| crystal | space group | method | remark | result |
|---|---|---|---|---|
| Na2TaNbO6 | Fm-3m | WC | - | unit-cell volume 491.2 Å³; number of formula units Z 4; volume per atom 12.28 Å³ |
| rhombohedral OsAgSr$_3$O$_6$ | R$\bar{3}$c | r²SCAN | - | unit-cell volume (hexagonal axes, Z = 6) 952.4 Å³ |
| B1 lead sulfide | - | r²SCAN | - | unit-cell volume (8 atoms) 213.3 Å³ |
| tetragonal Si$_5$C$_3$ | I$\bar{4}$2m | PBEsol | - | unit-cell volume (Z = 2) 197.8 Å³ |
| ilmenite cadmium metastannate | - | MACE-MPA-0 (machine-learned potential) | - | unit-cell volume (hexagonal axes) 405.8 Å³; number of formula units Z 6; volume per atom 13.53 Å³ |
| GaAl2As3 | Imm2 | r²SCAN | - | unit-cell volume 274.2 Å³; number of atoms in the cell 12 |
| BaHfPb2O6 | F-43m | AM05 | - | unit-cell volume (40 atoms) 593.1 Å³ |
| tetragonal MnK$_2$P | P4/nmm | r²SCAN | - | unit-cell volume (Z = 2) 307.3 Å³ |
| hexagonal Zn$_2$ScS$_3$F | P$\bar{6}$m2 | PBEsol | - | unit-cell volume 106.1 Å³; number of atoms in the cell 7; volume per atom 15.16 Å³ |
| monoclinic MgCu$_2$GeO$_4$ | C2/m | r²SCAN | - | unit-cell volume (Z = 2) 174.6 Å³ |
| Li3BiO4 | Pmn21 | r²SCAN | - | unit-cell volume (16 atoms) 189.6 Å³; volume per atom 11.85 Å³ |
| Rb2Pt(H2O2)(CN)4 | C2/c | r²SCAN | - | unit-cell volume 1003 Å³; number of formula units Z 4 |
| PbPd3Se4 | Pmmm | PBE | - | unit-cell volume 207.9 Å³; number of atoms in the cell 8 |
| NaCO3 | R-3c | r²SCAN | - | unit-cell volume (hexagonal axes, 30 atoms) 371.2 Å³ |
| rhombohedral SnCd$_4$SSe$_4$ | R3m | BEEF-vdW | - | unit-cell volume (hexagonal axes, Z = 3) 735.9 Å³; volume per atom 24.53 Å³ |
| monoclinic YPb$_2$SbO$_6$ | C2/c | r²SCAN | - | unit-cell volume 578.8 Å³; number of atoms in the cell 40; volume per atom 14.47 Å³ |
| full-Heusler AlNbFe$_2$ | - | r²SCAN | - | unit-cell volume 202.7 Å³; number of atoms in the cell 16; volume per atom 12.67 Å³ |
| orthorhombic AlAgCs$_2$Sb$_2$ | Ibam | r2SCAN+rVV10 | - | unit-cell volume (Z = 4) 805.2 Å³ |
| monoclinic Cr$_{22}$Cd$_7$S$_{40}$ | C2 | r²SCAN | - | unit-cell volume 2636 Å³; number of atoms in the cell 138; volume per atom 19.10 Å³ |
| cubic InNi$_2$Ce | Fm$\bar{3}$m | PBEsol | - | unit-cell volume (16 atoms) 273.4 Å³ |
| orthorhombic Ni$_5$CaSi$_2$ | Immm | r²SCAN | - | unit-cell volume (Z = 2) 211.4 Å³ |
| monoclinic SnAgAs | C2 | PBEsol | - | unit-cell volume 282.7 Å³; number of formula units Z 4; volume per atom 23.56 Å³ |
| monoclinic AlIn$_2$N$_2$P | C2 | PBEsol | doubtful: it relaxed to a cell whose proportions differ from the given one's by over 8% | unit-cell volume (12 atoms) 199.7 Å³ |
| CdSnZn2O4 | Imm2 | MACE-MPA-0 (machine-learned potential) | - | unit-cell volume 279.4 Å³; number of atoms in the cell 16 |